Calculated properties

CdI2-type cobalt(IV) oxide by Boltzmann equation in r2SCAN+U+rVV10 (remark: without scattering by spins) -> minimum over directions of the lattice thermal conductivity κ_l at 300 K from Boltzmann transport using r2SCAN with a Hubbard U correction 5.88 W/m·K, ratio of κ_ph along the most conductive direction to that along the least conductive (300 K, Boltzmann equation, r²SCAN+U) 40.16, average lattice thermal conductivity at 300 K (dispersion-corrected r2SCAN+U) 159.30 W/m·K